r2SCAN predicts that Co$_3$Ir (#59) has a net magnetic moment of 1.61 μB per atom. r2SCAN predicts that Ti2FePdSb2 (I-42d) has a mean on site force constant (Ti) of 141 N/m, a mean on site force constant (Fe) of 185 N/m, a mean on site force constant (Pd) of 176 N/m and a mean on site force constant (Sb) of 191 N/m. r2SCAN+U gives Na$_2$CrF$_4$ (#14) a highest phonon frequency of 548 cm-1, a highest longitudinal phonon frequency at gamma of 548 cm-1, a mean phonon frequency of 239 cm-1, a Debye temperature of the mean phonon frequency of 459 K, a widest phonon gap of 36 cm-1 and a zero point energy of 44.5 meV/atom. r2SCAN gives TaNb2C2 (R-3m) a shear modulus of 147 GPa and a Young's modulus of 373 GPa.